Computed values

## CoVO4 in C2/m
r2SCAN+U results
conduction-band effective mass: 2.30 m0

## SnPbMg2SeTe3 in Pm
PBEsol results
conduction-band effective mass: 0.19 m0